formula  space group  method  result
C<sub>4</sub>H<sub>4</sub>Li<sub>2</sub>O<sub>6</sub>  P2<sub>1</sub>/c  r²SCAN+rVV10  nearest-neighbour bond length d(H–O) 0.97 angstrom; nearest-neighbour bond length d(H–C) 1.09 angstrom; nearest-neighbour bond length d(C–O) 1.25 angstrom; nearest-neighbour bond length d(Li–O) 1.90 angstrom
FrCaP  P4/nmm  r²SCAN+rVV10  nearest-neighbour bond length d(Ca–P) 2.89 angstrom; nearest-neighbour bond length d(Fr–P) 3.75 angstrom
NaAgSn<sub>2</sub>I<sub>6</sub>  R3  r²SCAN+rVV10  nearest-neighbour bond length d(Ag–I) 3.02 angstrom; nearest-neighbour bond length d(Na–I) 3.12 angstrom; nearest-neighbour bond length d(Sn–I) 3.15 angstrom
Y<sub>5</sub>Pd<sub>6</sub>  Cmmm  r²SCAN  shortest Pd–Pd bond length 2.58 angstrom; nearest-neighbour bond length d(Y–Pd) 2.87 angstrom
HfIrPtZn  I-4m2  r²SCAN  nearest-neighbour bond length d(Hf–Ir) 2.76 angstrom; nearest-neighbour bond length d(Hf–Pt) 2.76 angstrom; nearest-neighbour bond length d(Ir–Zn) 2.76 angstrom
BaP<sub>8</sub>  P-1  r²SCAN  shortest P–P bond length 2.17 angstrom; nearest-neighbour bond length d(Ba–P) 3.26 angstrom
Fe3Pd12Ga  P4/mmm  r²SCAN  nearest-neighbour bond length d(Fe–Pd) 2.70 angstrom; shortest Pd–Pd bond length 2.72 angstrom; nearest-neighbour bond length d(Pd–Ga) 2.74 angstrom
BaCaAg<sub>2</sub>In<sub>2</sub>  P-3m1  r²SCAN  nearest-neighbour bond length d(Ag–In) 2.85 angstrom; nearest-neighbour bond length d(Ca–Ag) 3.23 angstrom; nearest-neighbour bond length d(Ba–In) 3.76 angstrom
Pd<sub>9</sub>In<sub>2</sub>Ga  P4/mmm  r²SCAN  nearest-neighbour bond length d(Pd–Ga) 2.72 angstrom; shortest Pd–Pd bond length 2.72 angstrom; nearest-neighbour bond length d(Pd–In) 2.82 angstrom
YInTe3  Ama2  r²SCAN+rVV10  nearest-neighbour bond length d(In–Te) 2.75 angstrom; nearest-neighbour bond length d(Y–Te) 3.04 angstrom
CuMnSe<sub>2</sub>  P1  r²SCAN  nearest-neighbour bond length d(Cu–Se) 2.37 angstrom; nearest-neighbour bond length d(Mn–Se) 2.50 angstrom
Cu<sub>5</sub>Ga<sub>2</sub>Al  I4/mmm  r²SCAN  nearest-neighbour bond length d(Cu–Al) 2.58 angstrom; shortest Cu–Cu bond length 2.58 angstrom; nearest-neighbour bond length d(Cu–Ga) 2.60 angstrom
ZnAl4S7  Pmn21  r²SCAN+rVV10  nearest-neighbour bond length d(Al–S) 2.18 angstrom; nearest-neighbour bond length d(Zn–S) 2.23 angstrom
Sr<sub>2</sub>Ni<sub>4</sub>Ga<sub>3</sub>Ge  P-4m2  r²SCAN  nearest-neighbour bond length d(Ni–Ga) 2.41 angstrom; nearest-neighbour bond length d(Ni–Ge) 2.44 angstrom; nearest-neighbour bond length d(Sr–Ni) 3.19 angstrom
Nb6AlSn  Pm-3  r²SCAN  shortest Nb–Nb bond length 2.53 angstrom; nearest-neighbour bond length d(Nb–Al) 2.91 angstrom; nearest-neighbour bond length d(Nb–Sn) 2.95 angstrom
RbLaI<sub>4</sub>  C2/c  r²SCAN+rVV10  nearest-neighbour bond length d(La–I) 3.09 angstrom; nearest-neighbour bond length d(Rb–I) 3.60 angstrom
CrSnSe<sub>4</sub>  C2/m  r²SCAN+rVV10  nearest-neighbour bond length d(Cr–Se) 2.52 angstrom; nearest-neighbour bond length d(Sn–Se) 2.68 angstrom
Li<sub>5</sub>YS<sub>4</sub>  Immm  r²SCAN  nearest-neighbour bond length d(Li–S) 2.42 angstrom; nearest-neighbour bond length d(Y–S) 2.70 angstrom
Ni<sub>16</sub>GeP<sub>5</sub>  P-1  r²SCAN  nearest-neighbour bond length d(Ni–P) 2.17 angstrom; nearest-neighbour bond length d(Ni–Ge) 2.37 angstrom
Ba<sub>3</sub>PtAs  P2<sub>1</sub>/c  r²SCAN+rVV10  nearest-neighbour bond length d(Ba–Pt) 3.15 angstrom; nearest-neighbour bond length d(Ba–As) 3.26 angstrom
NiIn<sub>5</sub>  Pmma  r²SCAN  nearest-neighbour bond length d(Ni–In) 2.59 angstrom
YbHgPb  P6<sub>3</sub>/mmc  r²SCAN  nearest-neighbour bond length d(Hg–Pb) 2.93 angstrom; nearest-neighbour bond length d(Yb–Pb) 3.44 angstrom
Na2CeO3  C2/m  r²SCAN  nearest-neighbour bond length d(Ce–O) 2.25 angstrom; nearest-neighbour bond length d(Na–O) 2.39 angstrom
YCuS<sub>2</sub>  R-3m  r²SCAN+rVV10  nearest-neighbour bond length d(Cu–S) 2.11 angstrom; nearest-neighbour bond length d(Y–S) 2.73 angstrom
La<sub>2</sub>PtAu<sub>2</sub>  C2/m  r²SCAN  nearest-neighbour bond length d(Pt–Au) 2.77 angstrom; nearest-neighbour bond length d(La–Pt) 2.99 angstrom
Hf<sub>4</sub>MnCo<sub>3</sub>  Pmmm  r²SCAN  nearest-neighbour bond length d(Hf–Mn) 2.70 angstrom; nearest-neighbour bond length d(Hf–Co) 2.73 angstrom
Na<sub>3</sub>LiZnTeO<sub>6</sub>  C2  r²SCAN  nearest-neighbour bond length d(Te–O) 1.94 angstrom; nearest-neighbour bond length d(Zn–O) 2.13 angstrom; nearest-neighbour bond length d(Li–O) 2.17 angstrom; nearest-neighbour bond length d(Na–O) 2.30 angstrom
U<sub>2</sub>NpPuS<sub>4</sub>  P-1  r²SCAN  nearest-neighbour bond length d(Pu–S) 2.80 angstrom; nearest-neighbour bond length d(U–S) 2.80 angstrom; nearest-neighbour bond length d(Np–S) 2.81 angstrom
Ce<sub>3</sub>Ru<sub>4</sub>Al<sub>12</sub>  P6<sub>3</sub>/mmc  r²SCAN  nearest-neighbour bond length d(Ru–Al) 2.38 angstrom; nearest-neighbour bond length d(Ce–Al) 2.97 angstrom
double perovskite Sr<sub>2</sub>ErMoO<sub>6</sub>  -  r²SCAN+U  nearest-neighbour bond length d(Mo–O) 1.93 angstrom; nearest-neighbour bond length d(Er–O) 2.19 angstrom; nearest-neighbour bond length d(Sr–O) 2.51 angstrom
Ti<sub>4</sub>V<sub>3</sub>Mn<sub>5</sub>  Amm2  r²SCAN  nearest-neighbour bond length d(V–Mn) 2.37 angstrom; nearest-neighbour bond length d(Ti–Mn) 2.75 angstrom; shortest Ti–Ti bond length 2.81 angstrom
AuCa$_{6}$N$_{3}$  P2$_{1}$/m, #11  r²SCAN  nearest-neighbour bond length d(Ca–N) 2.34 angstrom; nearest-neighbour bond length d(Ca–Au) 3.09 angstrom